Simulation summary

- RhIrGaAl [P4mm]: r2SCAN unscreened plasma frequency 4.63 eV, v<sub>F</sub>,rms 6.10 ×10⁵ m/s, interconnect figure of merit ρλ 18.2 ×10⁻¹⁶ Ω m², ω<sub>p</sub>,min 4.30 eV, maximum plasma frequency 4.79 eV, product of bulk resistivity and mean free path (ρ<sub>0λ</sub>) along the optimal axis 17.1 ×10⁻¹⁶ Ω m²
- P42/mnm TaO2(100) on I4/mcm TiSb2(110): r²SCAN+rVV10 W<sub>sep</sub> 2.31 J/m2, shortest nearest-neighbour distance across the interface 2.12 Å
- melt-quenched amorphous Te<sub>0.35</sub>Sb<sub>0.28</sub>Ge<sub>0.23</sub>P<sub>0.14</sub>: r²SCAN+rVV10 (remark: a learned potential made the glass; this method failed its lab check; its conductivities tend to be low) thermal conductivity (Allen-Feldman, 300 K) 0.164 W m⁻¹ K⁻¹, 300 K thermal diffusivity 0.125 mm²/s
- Ca<sub>5</sub>Au<sub>2</sub>O<sub>8</sub> [I4/mmm, no. 139]: MACE-MPA-0 (machine-learned potential) lowest optical phonon frequency at Γ (imaginary shown as negative) -49.89 cm^-1
- Ti<sub>4</sub>Pt<sub>4</sub>SnSi<sub>3</sub> [I-42m, no. 121]: OFR2 (remark: doubtful: it includes the strain energy of another functional's geometry) formation energy -0.96 eV/atom
- LaGaSi<sub>2</sub> [P-3m1, no. 164]: r2SCAN ħω_p (intraband, unscreened) 3.84 eV, lowest bare plasma energy over all polarisations 2.13 eV, lowest bulk plasmon energy 14.33 eV, plasmonic quality factor −ε<sub>1</sub>/ε<sub>2</sub> at 633 nm 0.00, fraction of incident sunlight absorbed by an opaque specimen 44 %, luminous transmittance of a 10 nm thick film 27 %
- MgPt<sub>6</sub>B<sub>3</sub> [Cm, no. 8]: r2SCAN spectral width of the hyperbolic regime 0.00 eV, average imaginary part of the interband relative permittivity (800–2500 nm) 50
- ordered RuAl<sub>0.75</sub>In<sub>2.25</sub> [P1, no. 1], +2.4% biaxial strain in the (001) plane: HSE06 calculated E<sub>g</sub> 0.34 eV
- chalcopyrite cadmium tin phosphide [I-42d, no. 122], phosphorus-site fluorine (F<sub>P</sub>), 1 in 16: r2SCAN substitutional energy -1.98 eV
- melt-quenched amorphous Ta<sub>0.58</sub>La<sub>0.42</sub>O<sub>2.08</sub>: r²SCAN+rVV10 (remark: a learned potential made the glass; this method failed its lab check; its conductivities tend to be low) vibrational thermal conductivity at 100 K in the Allen–Feldman model 0.376 W m⁻¹ K⁻¹, vibrational thermal conductivity at 150 K in the Allen–Feldman model 0.494 W m⁻¹ K⁻¹, vibrational thermal conductivity at 200 K in the Allen–Feldman model 0.580 W m⁻¹ K⁻¹, vibrational thermal conductivity at 250 K in the Allen–Feldman model 0.641 W m⁻¹ K⁻¹, vibrational thermal conductivity at 400 K in the Allen–Feldman model 0.742 W m⁻¹ K⁻¹, vibrational thermal conductivity at 500 K in the Allen–Feldman model 0.774 W m⁻¹ K⁻¹
- Na<sub>2</sub>MnTe<sub>3</sub> [C2/m, no. 12]: HSE06 calculated band gap in one spin channel 2.45 eV
- SrRhGe [P4/nmm, no. 129]: r²SCAN+rVV10 volume 24.6 Å3/atom
- Mn2Zr3S8 [C2/m]: PBEsol+DMFT largest paramagnetic-state d-shell local moment at long times 4.746 μB, max. d-shell μ<sub>inst</sub> 4.774 μB
- Ge<sub>3</sub>O<sub>3</sub>N<sub>2</sub> [Pbam, no. 55], wavelength: 248, thickness: 2000, diameter: 50, bias: 3, gap: HSE06, bands: semilocal: AMSET (on r²SCAN's bands) electron mobility (μ<sub>e</sub>) in the PD 86.7 cm²/(V s), μ<sub>p</sub> in the photodiode 5.1 cm²/(V s)
- potassium arsenite [Pbcm, no. 57], n-type carriers: r²SCAN + spin-orbit coupling absolute Seebeck coefficient S(T = 900 K) at doping level N = 1e+18 cm⁻³ -832 μV K⁻¹, absolute Seebeck coefficient S(T = 900 K) at doping level N = 1e+19 cm⁻³ -634 μV K⁻¹, absolute Seebeck coefficient S(T = 900 K) at doping level N = 1e+20 cm⁻³ -436 μV K⁻¹, absolute Seebeck coefficient S(T = 900 K) at doping level N = 1e+21 cm⁻³ -240 μV K⁻¹
- ordered Ta<sub>1.5</sub>Nb<sub>1.5</sub>W [Imm2, no. 44]: r2SCAN volume 17.4 Å3/atom
- CuCoV<sub>2</sub>O<sub>7</sub> [P1, no. 1]: r²SCAN+U shear elastic modulus 36.6 GPa, E-modulus 97.5 GPa, negative ratio of transverse to axial strain 0.33, D<sub>calc</sub> 4.26 g/cc, bulk modulus (K) 81.1 GPa, Ranganathan–Ostoja-Starzewski anisotropy index 1.6
- Nb<sub>3</sub>Ru<sub>4</sub>Ge<sub>4</sub> [Immm, no. 71]: PBEsol formation energy -0.29 eV/atom
- MgGa<sub>2</sub>TeSe<sub>3</sub> [P1, no. 1]: r²SCAN and r²SCAN+rVV10 (remark: signs depend on the cell's orientation) linear EO (Pockels) coefficient r<sub>22</sub> 0.28 pm/V, linear EO (Pockels) coefficient r<sub>21</sub> 0.28 pm/V, linear EO (Pockels) coefficient r<sub>33</sub> -0.19 pm/V, linear EO (Pockels) coefficient r<sub>12</sub> 0.17 pm/V, linear EO (Pockels) coefficient r<sub>61</sub> 0.12 pm/V, linear EO (Pockels) coefficient r<sub>62</sub> 0.00 pm/V
- cubic BaZrO<sub>3</sub>(110)/hexagonal SrIn<sub>2</sub>P<sub>2</sub>(10-10) interface: r²SCAN+rVV10 W<sub>sep</sub> 0.80 J/m2, shortest nearest-neighbour distance across the interface 2.17 Å, interfacial dipole energy 0.12 eV
- Ba<sub>4</sub>SnF<sub>10</sub> [I4/m, no. 87]: r²SCAN + spin-orbit coupling r²SCAN bandgap including SOC 5.03 eV
- cubic AlP(110)/tetragonal CuInS<sub>2</sub>(110), lattice match 2: r²SCAN+rVV10 (remark: this method missed its lab check) valence band step from CuInS<sub>2</sub> to AlP -0.83 eV, conduction band step from CuInS<sub>2</sub> to AlP 0.70 eV
- tin(IV) pyrophosphate [P-1, no. 2], valence-band holes: HSE06 + spin-orbit coupling (remark: The holes are so heavy that they may hop rather than move in bands, which the calculation assumes) absolute Seebeck coefficient S(T = 900 K) at doping level N = 1e+18 cm⁻³ 847 μV K⁻¹, absolute Seebeck coefficient S(T = 900 K) at doping level N = 1e+19 cm⁻³ 649 μV K⁻¹, absolute Seebeck coefficient S(T = 900 K) at doping level N = 1e+20 cm⁻³ 450 μV K⁻¹, absolute Seebeck coefficient S(T = 900 K) at doping level N = 1e+21 cm⁻³ 253 μV K⁻¹
- SiSeS [P21/c], interstitial H, in the growth that favours it most: r²SCAN+rVV10 with HSE06 band edges E<sub>form</sub> (E<sub>F</sub> at midgap) 1.89 eV